Within r²SCAN, cubic Co2Al3Si [Fd-3m] is found to have an unscreened Drude plasma frequency ħω_p of 2.05 eV, a first (lowest) plasmon energy of 20.34 eV, a solar absorptance of an opaque sample of 46 %, a light transmittance τ_v of a 10 nm layer of 26 % and a mean interband ε″ (800–2500 nm) of 44.
Within r²SCAN, tetragonal CrRu2Ir [P4/mmm] is found to have an unscreened Drude plasma frequency ħω_p of 7.19 eV, a LSPR quality factor −ε′/ε″ (λ = 633 nm) of 0.08, a solar absorptance of an opaque sample of 29 %, a light transmittance τ_v of a 10 nm layer of 10 %, a bandwidth of hyperbolic dispersion of 0.00 eV and a mean interband ε″ (800–2500 nm) of 55.
orthorhombic YCoAl3 [Pnma] was studied in r²SCAN, where its unscreened Drude plasma frequency ħω_p equals 3.12 eV, its minimum Drude plasma frequency over polarization directions equals 2.01 eV, its first (lowest) plasmon energy equals 15.47 eV, its solar absorptance of an opaque sample equals 45 %, its light transmittance τ_v of a 10 nm layer equals 28 % and its bandwidth of hyperbolic dispersion equals 0.00 eV.
tetragonal La2ScPt7P3 [I-4m2] was studied in r²SCAN, where its unscreened Drude plasma frequency ħω_p equals 3.02 eV, its minimum Drude plasma frequency over polarization directions equals 1.92 eV, its first (lowest) plasmon energy equals 14.09 eV, its solar absorptance of an opaque sample equals 49 %, its light transmittance τ_v of a 10 nm layer equals 23 % and its bandwidth of hyperbolic dispersion equals 0.00 eV.
Within r²SCAN, Er2CdGe2 [P4/mbm] is found to have an unscreened Drude plasma frequency ħω_p of 3.09 eV, a minimum Drude plasma frequency over polarization directions of 2.86 eV, a first (lowest) plasmon energy of 15.00 eV, a solar absorptance of an opaque sample of 50 %, a light transmittance τ_v of a 10 nm layer of 22 % and a bandwidth of hyperbolic dispersion of 0.00 eV.
Within r²SCAN, hexagonal Zr [P63/mmc] is found to have an unscreened Drude plasma frequency ħω_p of 4.44 eV, a first (lowest) plasmon energy of 16.26 eV, a LSPR quality factor −ε′/ε″ (λ = 633 nm) of 0.03, a solar absorptance of an opaque sample of 37 %, a light transmittance τ_v of a 10 nm layer of 20 % and a bandwidth of hyperbolic dispersion of 0.00 eV.
Within r²SCAN, hexagonal TaP [P-6m2] is found to have an unscreened Drude plasma frequency ħω_p of 2.16 eV, a minimum Drude plasma frequency over polarization directions of 1.94 eV, a first (lowest) plasmon energy of 21.58 eV, a solar absorptance of an opaque sample of 52 %, a light transmittance τ_v of a 10 nm layer of 21 % and a bandwidth of hyperbolic dispersion of 0.00 eV.
Within r²SCAN, CePrN2 [R-3m] is found to have an unscreened Drude plasma frequency ħω_p of 2.51 eV, a minimum Drude plasma frequency over polarization directions of 1.95 eV, a first (lowest) plasmon energy of 12.52 eV, a solar absorptance of an opaque sample of 65 %, a light transmittance τ_v of a 10 nm layer of 58 % and a bandwidth of hyperbolic dispersion of 0.00 eV.
BaAu2 [P6/mmm] was studied in r²SCAN, where its unscreened Drude plasma frequency ħω_p equals 4.16 eV, its minimum Drude plasma frequency over polarization directions equals 3.20 eV, its first (lowest) plasmon energy equals 7.20 eV, its solar absorptance of an opaque sample equals 53 %, its light transmittance τ_v of a 10 nm layer equals 37 % and its bandwidth of hyperbolic dispersion equals 0.00 eV.
trigonal Ga2CrTe4 [P-3m1] was studied in r2SCAN+rVV10, where its unscreened Drude plasma frequency ħω_p equals 2.05 eV, its minimum Drude plasma frequency over polarization directions equals 1.90 eV, its first (lowest) plasmon energy equals 15.83 eV, its solar absorptance of an opaque sample equals 69 %, its light transmittance τ_v of a 10 nm layer equals 54 % and its bandwidth of hyperbolic dispersion equals 0.00 eV.
Within r²SCAN, hexagonal TiVC2 [P63/mmc] is found to have an unscreened Drude plasma frequency ħω_p of 3.53 eV, a minimum Drude plasma frequency over polarization directions of 3.34 eV, a first (lowest) plasmon energy of 12.61 eV, a solar absorptance of an opaque sample of 46 %, a light transmittance τ_v of a 10 nm layer of 22 % and a bandwidth of hyperbolic dispersion of 0.00 eV.
Within r²SCAN, Y2IrSn6 [Cmmm] is found to have an unscreened Drude plasma frequency ħω_p of 4.32 eV, a minimum Drude plasma frequency over polarization directions of 3.17 eV, a first (lowest) plasmon energy of 14.10 eV, a solar absorptance of an opaque sample of 42 %, a light transmittance τ_v of a 10 nm layer of 26 % and a bandwidth of hyperbolic dispersion of 0.00 eV.
rhombohedral Ca2PdAl [R3m] was studied in r2SCAN+rVV10, where its unscreened Drude plasma frequency ħω_p equals 4.82 eV, its minimum Drude plasma frequency over polarization directions equals 4.44 eV, its first (lowest) plasmon energy equals 8.76 eV, its LSPR quality factor −ε′/ε″ (λ = 633 nm) equals 2.0, its solar absorptance of an opaque sample equals 27 % and its light transmittance τ_v of a 10 nm layer equals 61 %.
tetragonal Fe3Co5 [I4mm] was studied in r²SCAN, where its unscreened Drude plasma frequency ħω_p equals 6.99 eV, its minimum Drude plasma frequency over polarization directions equals 6.81 eV, its first (lowest) plasmon energy equals 6.88 eV, its LSPR quality factor −ε′/ε″ (λ = 633 nm) equals 0.20, its solar absorptance of an opaque sample equals 34 % and its light transmittance τ_v of a 10 nm layer equals 26 %.
CaMg9Ag2 [I41/amd] was studied in r²SCAN, where its unscreened Drude plasma frequency ħω_p equals 4.04 eV, its minimum Drude plasma frequency over polarization directions equals 3.25 eV, its first (lowest) plasmon energy equals 9.88 eV, its LSPR quality factor −ε′/ε″ (λ = 633 nm) equals 1.4, its solar absorptance of an opaque sample equals 20 % and its light transmittance τ_v of a 10 nm layer equals 26 %.
Within r²SCAN, orthorhombic Rh5Ir6Zn [Immm] is found to have an unscreened Drude plasma frequency ħω_p of 4.36 eV, a minimum Drude plasma frequency over polarization directions of 3.65 eV, a LSPR quality factor −ε′/ε″ (λ = 633 nm) of 0.85, a solar absorptance of an opaque sample of 20 %, a light transmittance τ_v of a 10 nm layer of 10 % and a bandwidth of hyperbolic dispersion of 0.00 eV.